Simulation summary

LuY7O12 [I212121], electrons / HSE06 + spin-orbit coupling / Seebeck coefficient at 600 K and a carrier concentration of 1e+18 cm⁻³ -499 uV/K / Seebeck coefficient at 600 K and a carrier concentration of 1e+19 cm⁻³ -303 uV/K / Seebeck coefficient at 600 K and a carrier concentration of 1e+20 cm⁻³ -128 uV/K
Y6Al2Sb [Immm, #71] / r2SCAN / Y 4d partial density of states at the Fermi level per eV per Y atom 0.80 / Al 3p partial density of states at the Fermi level per eV per Al atom 0.27 / Sb 5s partial density of states at the Fermi level per eV per Sb atom 0.012 / Sb 5p partial density of states at the Fermi level per eV per Sb atom 0.13
Cu4AgSb [F-43m, #216] / r2SCAN / Re(ε) at 633 nm -18 / Im(ε) at 633 nm 20
ZrHfNbN3 [P3m1, #156], -2.25% equibiaxial strain in (0001), other strain components zero / r2SCAN / lowest optical-branch frequency at the BZ center (negative for an imaginary mode) 130.6 cm⁻¹
La4AsO2 [Pnma, #62] / r²SCAN+rVV10 (remark: the magnetic order is undecided) / magnetic moment per atom 0.0 μB/atom
IrCoCuAl [F-43m, #216] / PBEsol+DMFT / maximum long-time d-shell magnetic moment in the paramagnetic phase 0.689 μ_B / maximum equal-time d-shell moment 1.516 μ_B / quasiparticle mass enhancement 1.720
Ba5Bi2O2 [P4/mmm, #123], p-type carriers / HSE06 + spin-orbit coupling / maximum power factor divided by relaxation time at 600 K with a Seebeck coefficient magnitude of at least 100 μV/K 8.0 ×10¹⁰ W/(m K² s)
PdPt2Ag [P4/mmm] / r2SCAN / computed SOC-corrected band gap 0.00 eV
Li4Ta4Co4NiGe5 [I-4, #82] / r2SCAN / magnetic moment per atom 0.0 μB/atom
BaNi2P2 [I4/mmm, #139] / r2SCAN / theoretical density 5.73 g/cc / energy relative to competing phases -5 meV per atom / cohesion energy 4.51 eV atom⁻¹ / DOS at the Fermi level 0.66 per eV per atom
V2WS6 [C2/m, #12] / r²SCAN+rVV10 / magnetic moment per atom 0.0 μB/atom
HoPdBi [F-43m], Bi vacancy / r²SCAN with HSE06 band edges (remark: 4f levels left out) / E(0/+) - E_VBM 0.08 eV / E_CBM - E(0/+) 0.07 eV